Ca₂ScNi₇P₃ (I-4m2, tetragonal) by r²SCAN → interband ε2 (3 eV) 10, interband ε2 (5 eV) 6.6
Ca5MgSe6 (C2/m), electrons by r2SCAN + spin-orbit coupling → Seebeck coefficient at 600 K (doping 1e+18 per cm³) -588 μV/K, Seebeck coefficient at 600 K (doping 1e+19 per cm³) -391 μV/K, Seebeck coefficient at 600 K (doping 1e+20 per cm³) -201 μV/K, Seebeck coefficient at 600 K (doping 1e+21 per cm³) -57 μV/K